Computed values

With r²SCAN, we obtain for Pb2MgIrO6 [P21/c, No. 14] a DOS at the Fermi level of 0.060 per eV per atom.

With r²SCAN+rVV10, we obtain for KEuSiSe4 [P21/m, No. 11] a DOS at the Fermi level of 0.62 per eV per atom.

With r²SCAN, we obtain for Rh4SiAs3 [Pm] a DOS at the Fermi level of 0.36 per eV per atom.

With r²SCAN, we obtain for V2MoRh3 [P4/mmm, No. 123] a DOS at the Fermi level of 0.91 per eV per atom.

With r²SCAN, we obtain for SrMgCu [C2/m] a DOS at the Fermi level of 0.66 per eV per atom.

With r²SCAN, we obtain for TaNbWMo3 [P21/m, No. 11] a DOS at the Fermi level of 0.47 per eV per atom.

Calculations on Co3InSn5 [P6/mmm, No. 191] with r²SCAN yield a DOS at the Fermi level of 0.62 per eV per atom.

With r²SCAN, we obtain for MgAg2In2 [Pmmn, No. 59] a DOS at the Fermi level of 0.27 per eV per atom.

With r²SCAN, we obtain for Ca2Pd4Ge3Sb [P-4m2] a DOS at the Fermi level of 0.44 per eV per atom.

Calculations on Ag3Cr2TiSe6 [C2/m, No. 12] with r²SCAN yield a DOS at the Fermi level of 0.045 per eV per atom.

Calculations on Sr2Mg3AgSn4 [P-4m2] with r²SCAN yield a DOS at the Fermi level of 0.28 per eV per atom.

Calculations on Y3VCo8 [R3m, No. 160] with r²SCAN yield a DOS at the Fermi level of 0.91 per eV per atom.

Calculations on Bi12NbO20 [I23, No. 197] with r²SCAN yield a DOS at the Fermi level of 0.15 per eV per atom.

Calculations on PdGe4 [P4/nbm, No. 125] with r²SCAN+rVV10 yield a DOS at the Fermi level of 0.40 per eV per atom.

With r²SCAN, we obtain for SrCo4As12 [Im-3, No. 204] a DOS at the Fermi level of 0.33 per eV per atom.

With r²SCAN, we obtain for Ca3PtAl3 [C2/m, No. 12] a DOS at the Fermi level of 0.56 per eV per atom.

With r²SCAN, we obtain for Fe6Sn23 [Fm-3m, No. 225] a DOS at the Fermi level of 0.55 per eV per atom.

With r²SCAN, we obtain for Nb2MnPt3 [Cmmm, No. 65] a DOS at the Fermi level of 0.58 per eV per atom.

With r²SCAN, we obtain for TiNbAl [P63/mmc, No. 194] a DOS at the Fermi level of 0.38 per eV per atom.

Calculations on Ag2Au3 [P-1] with r²SCAN yield a DOS at the Fermi level of 0.25 per eV per atom.

Calculations on Ba2GaAl4Ge3 [P-4m2, No. 115] with r²SCAN yield a DOS at the Fermi level of 0.32 per eV per atom.

Calculations on Hf2ZrCu [P4/mmm, No. 123] with r²SCAN yield a DOS at the Fermi level of 0.67 per eV per atom.

With r²SCAN, we obtain for Hf4AlGeN2 [P-6m2, No. 187] a DOS at the Fermi level of 0.33 per eV per atom.